First-principles data

hexagonal PrZnSn in P6<sub>3</sub>/mmc by r²SCAN (remark: metallic, and in good metals electrons carry most of the heat) => Pugh ratio (K/G) 1.42, P-wave velocity V<sub>P</sub> 4.25 km/s, transverse elastic wave velocity v<sub>t</sub> 2.56 km/s, average elastic wave velocity v<sub>m</sub> 2.83 km/s, Debye temperature 287 K, theoretical minimum κ<sub>L</sub> 0.61 W/m·K
tetragonal Sr<sub>2</sub>Au<sub>3</sub>Zn<sub>4</sub>Al in P-4m2 by r²SCAN (remark: metallic, and in good metals electrons carry most of the heat) => Pugh ratio (K/G) 3.47, P-wave velocity V<sub>P</sub> 3.42 km/s, transverse elastic wave velocity v<sub>t</sub> 1.56 km/s, average elastic wave velocity v<sub>m</sub> 1.76 km/s, Debye temperature 190 K, theoretical minimum κ<sub>L</sub> 0.48 W/m·K
rhombohedral NiFe(PO<sub>4</sub>)<sub>2</sub> in R3 by r2SCAN+U => Pugh ratio (K/G) 2.17, P-wave velocity V<sub>P</sub> 6.85 km/s, transverse elastic wave velocity v<sub>t</sub> 3.66 km/s, average elastic wave velocity v<sub>m</sub> 4.09 km/s, Debye temperature 535 K, theoretical minimum κ<sub>L</sub> 1.5 W/m·K
orthorhombic ZrWCr in Imma by r²SCAN (remark: metallic, and in good metals electrons carry most of the heat) => Pugh ratio (K/G) 2.39, P-wave velocity V<sub>P</sub> 4.81 km/s, transverse elastic wave velocity v<sub>t</sub> 2.49 km/s, average elastic wave velocity v<sub>m</sub> 2.79 km/s, Debye temperature 322 K, theoretical minimum κ<sub>L</sub> 0.82 W/m·K
triclinic Sn<sub>5</sub>O<sub>2</sub>(PO<sub>4</sub>)<sub>2</sub> in P-1 by r²SCAN => Pugh ratio (K/G) 1.43, P-wave velocity V<sub>P</sub> 2.75 km/s, transverse elastic wave velocity v<sub>t</sub> 1.65 km/s, average elastic wave velocity v<sub>m</sub> 1.83 km/s, Debye temperature 210 K, theoretical minimum κ<sub>L</sub> 0.50 W/m·K
Ca2Pd2ZnAl in Ibam by r²SCAN (remark: metallic, and in good metals electrons carry most of the heat) => Pugh ratio (K/G) 2.76, P-wave velocity V<sub>P</sub> 4.09 km/s, transverse elastic wave velocity v<sub>t</sub> 2.02 km/s, average elastic wave velocity v<sub>m</sub> 2.27 km/s, Debye temperature 244 K, theoretical minimum κ<sub>L</sub> 0.59 W/m·K
orthorhombic Rb<sub>5</sub>Au<sub>3</sub>O<sub>2</sub> in Pbam by r2SCAN+rVV10 => Pugh ratio (K/G) 1.89, P-wave velocity V<sub>P</sub> 2.65 km/s, transverse elastic wave velocity v<sub>t</sub> 1.47 km/s, average elastic wave velocity v<sub>m</sub> 1.64 km/s, Debye temperature 159 K, theoretical minimum κ<sub>L</sub> 0.33 W/m·K
C36 Laves phase HfZn<sub>2</sub> by r²SCAN (remark: metallic, and in good metals electrons carry most of the heat) => Pugh ratio (K/G) 1.62, P-wave velocity V<sub>P</sub> 4.59 km/s, transverse elastic wave velocity v<sub>t</sub> 2.67 km/s, average elastic wave velocity v<sub>m</sub> 2.96 km/s, Debye temperature 349 K, theoretical minimum κ<sub>L</sub> 0.87 W/m·K [lab value: HfZn2 (cubic Laves phase, MgCu2 type, Fd-3m): Debye temperature 289 K (polycrystal, calorimetric, at 0 K, zero field)]
Ba2SrSnS4 in Imma by r2SCAN+rVV10 => Pugh ratio (K/G) 1.86, P-wave velocity V<sub>P</sub> 4.52 km/s, transverse elastic wave velocity v<sub>t</sub> 2.53 km/s, average elastic wave velocity v<sub>m</sub> 2.82 km/s, Debye temperature 273 K, theoretical minimum κ<sub>L</sub> 0.56 W/m·K
cubic Ni<sub>5</sub>S<sub>8</sub> in F-43m by r²SCAN (remark: metallic, and in good metals electrons carry most of the heat) => Pugh ratio (K/G) 2.34, P-wave velocity V<sub>P</sub> 5.61 km/s, transverse elastic wave velocity v<sub>t</sub> 2.93 km/s, average elastic wave velocity v<sub>m</sub> 3.28 km/s, Debye temperature 388 K, theoretical minimum κ<sub>L</sub> 1.0 W/m·K
monoclinic Cu<sub>2</sub>CdGeTeS<sub>3</sub> in Cm by r²SCAN => Pugh ratio (K/G) 2.54, P-wave velocity V<sub>P</sub> 4.52 km/s, transverse elastic wave velocity v<sub>t</sub> 2.30 km/s, average elastic wave velocity v<sub>m</sub> 2.57 km/s, Debye temperature 274 K, theoretical minimum κ<sub>L</sub> 0.65 W/m·K
CoNi8 in I4/mmm by r²SCAN (remark: metallic, and in good metals electrons carry most of the heat) => Pugh ratio (K/G) 2.01, P-wave velocity V<sub>P</sub> 6.33 km/s, transverse elastic wave velocity v<sub>t</sub> 3.46 km/s, average elastic wave velocity v<sub>m</sub> 3.86 km/s, Debye temperature 524 K, theoretical minimum κ<sub>L</sub> 1.5 W/m·K
hexagonal Nb<sub>2</sub>PdGa<sub>3</sub> in P6<sub>3</sub>/mmc by r²SCAN (remark: metallic, and in good metals electrons carry most of the heat) => Pugh ratio (K/G) 1.94, P-wave velocity V<sub>P</sub> 5.72 km/s, transverse elastic wave velocity v<sub>t</sub> 3.16 km/s, average elastic wave velocity v<sub>m</sub> 3.52 km/s, Debye temperature 421 K, theoretical minimum κ<sub>L</sub> 1.1 W/m·K
monoclinic YTa<sub>3</sub>O<sub>9</sub> in P2<sub>1</sub>/m by r²SCAN => Pugh ratio (K/G) 1.60, P-wave velocity V<sub>P</sub> 5.84 km/s, transverse elastic wave velocity v<sub>t</sub> 3.41 km/s, average elastic wave velocity v<sub>m</sub> 3.78 km/s, Debye temperature 487 K, theoretical minimum κ<sub>L</sub> 1.3 W/m·K
orthorhombic Sn<sub>2</sub>Se<sub>2</sub>S in Immm by r2SCAN+rVV10 (remark: metallic, and in good metals electrons carry most of the heat) => Pugh ratio (K/G) 1.64, P-wave velocity V<sub>P</sub> 3.44 km/s, transverse elastic wave velocity v<sub>t</sub> 1.99 km/s, average elastic wave velocity v<sub>m</sub> 2.21 km/s, Debye temperature 224 K, theoretical minimum κ<sub>L</sub> 0.48 W/m·K
monoclinic C<sub>16</sub>H<sub>12</sub>N<sub>2</sub>S<sub>2</sub> in P2<sub>1</sub>/m by r2SCAN+rVV10 => Pugh ratio (K/G) 2.10, P-wave velocity V<sub>P</sub> 3.94 km/s, transverse elastic wave velocity v<sub>t</sub> 2.13 km/s, average elastic wave velocity v<sub>m</sub> 2.37 km/s, Debye temperature 332 K, theoretical minimum κ<sub>L</sub> 1.0 W/m·K
Ba₂LaGaS₅ in Cmc2₁ by r2SCAN+rVV10 => Pugh ratio (K/G) 1.99, P-wave velocity V<sub>P</sub> 4.12 km/s, transverse elastic wave velocity v<sub>t</sub> 2.26 km/s, average elastic wave velocity v<sub>m</sub> 2.52 km/s, Debye temperature 249 K, theoretical minimum κ<sub>L</sub> 0.53 W/m·K
Ca2YNbO6 in C2/m by r²SCAN => Pugh ratio (K/G) 2.04, P-wave velocity V<sub>P</sub> 7.54 km/s, transverse elastic wave velocity v<sub>t</sub> 4.11 km/s, average elastic wave velocity v<sub>m</sub> 4.58 km/s, Debye temperature 576 K, theoretical minimum κ<sub>L</sub> 1.6 W/m·K
InAlWO₆ in P3̄1c by r²SCAN => Pugh ratio (K/G) 2.10, P-wave velocity V<sub>P</sub> 6.57 km/s, transverse elastic wave velocity v<sub>t</sub> 3.54 km/s, average elastic wave velocity v<sub>m</sub> 3.96 km/s, Debye temperature 530 K, theoretical minimum κ<sub>L</sub> 1.5 W/m·K
monoclinic C<sub>4</sub>H<sub>8</sub>CdO<sub>6</sub> in P2<sub>1</sub>/c by r2SCAN+rVV10 => Pugh ratio (K/G) 2.03, P-wave velocity V<sub>P</sub> 3.96 km/s, transverse elastic wave velocity v<sub>t</sub> 2.16 km/s, average elastic wave velocity v<sub>m</sub> 2.41 km/s, Debye temperature 347 K, theoretical minimum κ<sub>L</sub> 1.1 W/m·K
Ba2Ni3O8 in C2/m by r2SCAN+U => Pugh ratio (K/G) 3.00, P-wave velocity V<sub>P</sub> 5.55 km/s, transverse elastic wave velocity v<sub>t</sub> 2.67 km/s, average elastic wave velocity v<sub>m</sub> 3.00 km/s, Debye temperature 379 K, theoretical minimum κ<sub>L</sub> 1.1 W/m·K
CaCoIn4 in Pmma by r²SCAN (remark: metallic, and in good metals electrons carry most of the heat) => Pugh ratio (K/G) 1.51, P-wave velocity V<sub>P</sub> 3.93 km/s, transverse elastic wave velocity v<sub>t</sub> 2.33 km/s, average elastic wave velocity v<sub>m</sub> 2.58 km/s, Debye temperature 274 K, theoretical minimum κ<sub>L</sub> 0.61 W/m·K
orthorhombic YTiS<sub>3</sub> in Pnma by r²SCAN => Pugh ratio (K/G) 2.02, P-wave velocity V<sub>P</sub> 6.07 km/s, transverse elastic wave velocity v<sub>t</sub> 3.31 km/s, average elastic wave velocity v<sub>m</sub> 3.70 km/s, Debye temperature 407 K, theoretical minimum κ<sub>L</sub> 0.96 W/m·K
triclinic LaAu<sub>8</sub>Al<sub>2</sub> in P-1 by r²SCAN (remark: metallic, and in good metals electrons carry most of the heat) => Pugh ratio (K/G) 4.10, P-wave velocity V<sub>P</sub> 3.27 km/s, transverse elastic wave velocity v<sub>t</sub> 1.40 km/s, average elastic wave velocity v<sub>m</sub> 1.59 km/s, Debye temperature 178 K, theoretical minimum κ<sub>L</sub> 0.48 W/m·K